Simulation summary

PRhSb (P21/c), N-on-P substitution, in the growth that favours it most by r2SCAN with HSE06 band edges => defect formation energy at the valence band maximum (q = 0) 3.24 eV
Bi12O20Sn (I23), Mn-on-Sn substitution, in the growth that favours it most by r2SCAN with HSE06 band edges (remark: Its formation energy is below zero at every Fermi level, so either the crystal takes up this defect in bulk, or a competing phase that would limit it isn't listed) => defect formation energy at the valence band maximum (q = +3) -3.86 eV, defect formation energy at the valence band maximum (q = +2) -3.35 eV, defect formation energy at the valence band maximum (q = +1) -2.47 eV, defect formation energy at the valence band maximum (q = 0) 0.04 eV, defect formation energy at the valence band maximum (q = -1) 2.38 eV, defect formation energy at the valence band maximum (q = -2) 4.57 eV
BaF4GeO (Pbcm), antisite F on the O sublattice, in the growth that favours it most by r2SCAN with HSE06 band edges => defect formation energy at the valence band maximum (q = +1) -2.72 eV, defect formation energy at the valence band maximum (q = 0) 1.99 eV, defect formation energy at the valence band maximum (q = -1) 6.11 eV
BaTe4O9 (C2/c), interstitial O, in the growth that favours it most by r2SCAN with HSE06 band edges (remark: further charges may be stable) => defect formation energy at the valence band maximum (q = 0) 1.20 eV, defect formation energy at the valence band maximum (q = -2) 5.43 eV
barium triselenide (P-421m), S-on-Se substitution, site 4e at 0.19 0.69 0.48, in the growth that favours it most by r2SCAN+rVV10 with HSE06 band edges => defect formation energy at the valence band maximum (q = 0) 0.07 eV, defect formation energy at the valence band maximum (q = -2) 3.92 eV
monoclinic scandium sesquioxide, Zn-on-Sc substitution, site 4i at 0.47 0 0.18, in the growth that favours it most by r2SCAN with HSE06 band edges => defect formation energy at the valence band maximum (q = 0) 1.72 eV, defect formation energy at the valence band maximum (q = -1) 2.73 eV
NaCl-type strontium monosulfide, O-on-S substitution, in the growth that favours it most by r2SCAN+rVV10 with HSE06 band edges => defect formation energy at the valence band maximum (q = +2) 0.95 eV, defect formation energy at the valence band maximum (q = +1) 0.79 eV, defect formation energy at the valence band maximum (q = 0) 0.98 eV
LuO2Rb (R-3m), Lu self-interstitial, in the growth that favours it most by r2SCAN with HSE06 band edges (remark: further charges may be stable) => defect formation energy at the valence band maximum (q = +1) 4.85 eV
thorium nitride fluoride (R-3m), N self-interstitial, in the growth that favours it most by r2SCAN with HSE06 band edges => defect formation energy at the valence band maximum (q = +1) 2.38 eV, defect formation energy at the valence band maximum (q = 0) 3.31 eV, defect formation energy at the valence band maximum (q = -1) 4.32 eV
BaGa2O8Si2 (C2/c), Mg-on-Ga substitution, site 8f at 0.13 0.43 0.89, in the growth that favours it most by r2SCAN with HSE06 band edges (remark: further charges may be stable) => defect formation energy at the valence band maximum (q = 0) 1.64 eV, defect formation energy at the valence band maximum (q = -1) 3.69 eV
BiCoSe (P213), Bi vacancy, in the growth that favours it most by r2SCAN with HSE06 band edges => defect formation energy at the valence band maximum (q = +3) 0.94 eV, defect formation energy at the valence band maximum (q = +2) 1.16 eV
β-antimony sesquioxide, Al-on-Sb substitution, in the growth that favours it most by r2SCAN with HSE06 band edges (remark: further charges may be stable) => defect formation energy at the valence band maximum (q = 0) 1.52 eV, defect formation energy at the valence band maximum (q = -1) 4.70 eV, defect formation energy at the valence band maximum (q = -2) 6.88 eV